DFT results

## CoLa8BaSi6O26 [#1]
r²SCAN+U results
depth of the other spin channel's band edge below the valence band maximum: 0.18 eV
E_CBM(opposite spin) − E_CBM: 0.84 eV

## Ti3NaRb2F12 [#11]
r²SCAN+U results
depth of the other spin channel's band edge below the valence band maximum: 0.10 eV
E_CBM(opposite spin) − E_CBM: 0.22 eV

## La7TlCl12 [#148]
r²SCAN+rVV10 results
depth of the other spin channel's band edge below the valence band maximum: 0.01 eV
E_CBM(opposite spin) − E_CBM: 0.02 eV

## PaMnBeO5 [#15]
r²SCAN+U results
depth of the other spin channel's band edge below the valence band maximum: 0.19 eV
E_CBM(opposite spin) − E_CBM: 0.71 eV

## PuPbAgCl6 [#102]
r²SCAN+U results
depth of the other spin channel's band edge below the valence band maximum: 0.40 eV
E_CBM(opposite spin) − E_CBM: 1.59 eV

## NpRb2F8 [#139]
r²SCAN+U results
depth of the other spin channel's band edge below the valence band maximum: 0.82 eV
E_CBM(opposite spin) − E_CBM: 0.84 eV

## CuFe5P6O24 [#146]
r²SCAN+U results
depth of the other spin channel's band edge below the valence band maximum: 0.02 eV
E_CBM(opposite spin) − E_CBM: 0.90 eV

## Cu3TlRb4F12 [#229]
r²SCAN+U results
depth of the other spin channel's band edge below the valence band maximum: 0.57 eV
E_CBM(opposite spin) − E_CBM: 1.22 eV

## PdGdSbO6 [#149]
r2SCAN results
depth of the other spin channel's band edge below the valence band maximum: 0.02 eV
E_CBM(opposite spin) − E_CBM: 0.06 eV

## NH4V3O7 [#2]
r²SCAN+U+rVV10 results
depth of the other spin channel's band edge below the valence band maximum: 2.07 eV
E_CBM(opposite spin) − E_CBM: 0.26 eV

## VCaF6 [#2]
r²SCAN+U results
depth of the other spin channel's band edge below the valence band maximum: 2.72 eV
E_CBM(opposite spin) − E_CBM: 0.73 eV

## Zn2Y (Fe6ZnBaO11)
r²SCAN+U results
depth of the other spin channel's band edge below the valence band maximum: 0.50 eV
E_CBM(opposite spin) − E_CBM: 0.43 eV